Compound  Symmetry  System  Theory  Remark  Result  experiment
P63/mmc BN(0001) on P-421m BaS3(100)  -  -  r2SCAN+rVV10 with HSE06 band edges  -  valence offset (film less substrate) -0.84 eV; conduction offset (film less substrate) 2.22 eV  -
FeCrF6  R-3  temp. 600 K  r2SCAN+U  -  frequency below which heat is carried in 100 nm grains (50%) 91 cm-1; frequency below which heat is carried in 100 nm grains (90%) 326 cm-1  -
ThMn12-type YFe12  -  -  r2SCAN meta-GGA  -  net moment 2.34 μB per atom  -
ScGa3N4  Cm  C on N's site, site 2a at 0.31 0 0.3  r2SCAN with HSE06 band edges  -  transition level above valence band (+3/0) 0.86 eV; transition level below conduction band (+3/0) 2.53 eV; transition level above valence band (0/-1) 1.16 eV; transition level below conduction band (0/-1) 2.22 eV  -
Ni0.59Nb0.28Si0.13 metallic glass  -  -  r2SCAN meta-GGA  a learned potential made the glass  density 8.356 g/cm³; formation energy -0.267 eV/atom  -
BaPtO3  P63cm  -  r2SCAN meta-GGA  -  elastic constant (C11) 115 GPa; elastic constant (C12) 48.8 GPa; elastic constant (C13) 38.5 GPa; elastic constant (C33) 256 GPa; elastic constant (C44) 28.7 GPa  -
Sc6NbO12  R-3  -  r2SCAN meta-GGA  may be too low, without LO-TO splitting  highest phonon frequency 757 cm-1  -
KCd4Sb3  P4/mmm  -  r2SCAN+SOC  -  volume 31.2 Å³ per atom  -
SrAgGa3  I4mm  -  r2SCAN meta-GGA  -  width of hyperbolic range 0.00 eV; mean interband ε2 from 800 to 2500 nm 24  -
MnPd4Ag  P-1  on the lattice of MnPd4Cu  r2SCAN meta-GGA  -  net moment 0.00 μB per atom  -
Ba3ZrF10  Cmcm  -  r2SCAN meta-GGA  -  rms displacement along one axis at 0 K (Ba) 0.039 Å; rms displacement along one axis at 0 K (Zr) 0.035 Å; rms displacement along one axis at 0 K (F) 0.067 Å  -
ZnIn2Cl8  C2/m  -  HSE06 hybrid DFT  -  computed least direct gap 4.35 eV; computed band gap with spin-orbit coupling 4.27 eV  -
Ag2GaBS4  I-4  electrons  r2SCAN + SOC  -  highest power factor over relaxation time (with a coefficient of at least 100 microvolt per K, 600 K) 5.1 ×10¹⁰ W/(m K² s); highest power factor over relaxation time (with a coefficient of at least 100 microvolt per K, 900 K) 10 ×10¹⁰ W/(m K² s)  -
Nb2Mo2CN3  P2/m  -  r2SCAN meta-GGA  -  energy of formation -0.77 eV per atom  -
Ti6NSe2  C2/m  -  r2SCAN meta-GGA  -  nearest neighbours (Ti–N) 2.10 Å; nearest neighbours (Ti–Se) 2.55 Å  -
MgCd2F6  P4_2/mnm  -  r2SCAN meta-GGA  -  distance to the next valence band 0.00 eV  -
InAl3Sb4  P-43m  -  HSE06 + SOC  -  undoped Seebeck coefficient (600 K) -79 μV/K; undoped Seebeck coefficient (900 K) -61 μV/K  -
BiNi2FeO6  R3  -  r2SCAN+U and HSE06  -  highest polar longitudinal frequency 626 cm-1  -
Li2NiO2  P-3m1  -  r2SCAN+U  -  electron mass (in the ab plane) 6.3 m_e; electron mass (along c) 29 m_e  -
zinc-blende CoN  -  (331) facet, outermost layer N, subsurface Co  r2SCAN meta-GGA  -  work function 5.27 eV  -
ZnCoO2  Pmmm  -  HSE06 hybrid DFT  -  computed band gap 2.73 eV  -
C10H8As3O6V  C2  -  DFT (PBEsol)  doubtful: it includes the strain energy of another functional's geometry  energy of formation -0.16 eV per atom  -
KMgCl2F  P4/mmm  -  r2SCAN meta-GGA  -  electrons per atom (filled shells, K 3p) 6.0; band centre from the valence band top (filled shells, K 3p) -11.05 eV; electrons per atom (filled shells, Cl 3p) 5.8; band centre from the valence band top (filled shells, Cl 3p) -1.07 eV; electrons per atom (filled shells, F 2p) 5.9; band centre from the valence band top (filled shells, F 2p) -2.59 eV  -
LiGaO2  Cm  -  HSE06 hybrid DFT  -  energy of formation -2.07 eV per atom  -
NaAgMnTe3  P21/m  -  r2SCAN+rVV10  -  computed band gap with spin-orbit coupling 0.00 eV  -
MgIrSi2  Cmcm  -  r2SCAN meta-GGA  -  nearest neighbours (Ir–Si) 2.47 Å; nearest neighbours (Mg–Ir) 2.56 Å  -
beta-K2SO4-type Ba2SiO4  -  Ge_Si, sublattice concentration 1/4  DD-RSH-CAM  -  computed widest gap near the Fermi level 8.013 eV; computed gap between filled and empty levels 8.013 eV  -
Rb3NaAu2As2  Pm  -  r2SCAN+rVV10  -  energy above hull 33 meV/atom; cohesive energy 2.72 eV/atom; density 5.72 g/cm³; formation energy with spin-orbit coupling -0.540 eV/atom  -
monoclinic WO2  -  -  r2SCAN+U  -  energy of formation -1.95 eV per atom  formation enthalpy = -589.5 kJ/mol (monoclinic, 298 K)
PbCaSn2O6  P4/mmm  -  r2SCAN meta-GGA  -  energy of formation -1.97 eV per atom  -
Cr3Sb(PO4)4  Pm  -  r2SCAN+U  -  bulk over shear modulus 1.71; longitudinal sound speed 5.41 km/s; transverse sound speed 3.10 km/s; mean sound speed 3.44 km/s; Debye temperature 454 K; minimum lattice thermal conductivity 1.3 W/(m K)  -
MoRhCo6  P4/mmm  -  LDA (VWN)  -  net moment 0.66 μB per atom  -